Calculations on Rb2LiAlH6 (P-3m1) with r2SCAN yield a convex hull distance ΔE_hull of 0.0 meV atom⁻¹, a crystal binding energy relative to isolated atoms of 2.43 eV atom⁻¹ and a ρ_calc of 2.41 g/cm3. With r2SCAN, we obtain for praseodymium zirconate (Fd-3m) (remark: 4f levels left out) a convex hull distance ΔE_hull of 0.0 meV atom⁻¹ and a ρ_calc of 6.14 g/cm3. Experiment gives Pr2Zr2O7 (Fd-3m) a density of 6270 kg/m³, or 6.27 g/cm³.